Calculated properties

Crystal  Symmetry  Case  Method  Result
trigonal strontium scandium hafnium oxide SrSc2HfO6  #164  -  r²SCAN  min. optical phonon freq. at Γ (imag. as negative) 61.05 cm⁻¹; mean coefficient of linear thermal expansion at room temperature 7.895 ppm/°C; Grüneisen γ(300 K) 1.522; molar heat capacity at constant pressure and 300 K 198.0 J/(mol K); S at 298.15 K 211.3 J/(mol K)
tetragonal vanadium cobalt hydride VCo4H5  #87  double counting: fixed, bands: pbesol, kelvin: 600  PBEsol+DMFT at 600 K with a fixed double counting  magnetic-ion PDOS normalized to the total DOS at the poorer DMFT gap edge (0 when the gap is absent or determined by a wide band) 0.00 %; electronic heat capacity coefficient by DMFT 45 mJ/(mol K²)
orthorhombic Ru3Ga2Al intermetallic  #65  -  r²SCAN  energy above the convex hull 0.0 meV per atom; cohesive energy (E_coh) 5.15 eV per atom; N(EF) 0.84 per eV per atom; unrenormalised electronic heat capacity coefficient 11.88 mJ/(mol K²); ρ 9.70 g/cm3
cubic HfZrMnCo intermetallic  #216  -  r²SCAN  energy above the convex hull 129 meV per atom; cohesive energy (E_coh) 5.14 eV per atom; N(EF) 0.39 per eV per atom; unrenormalised electronic heat capacity coefficient 3.68 mJ/(mol K²); ρ 10.05 g/cm3; DFT+SOC formation energy -0.148 eV per atom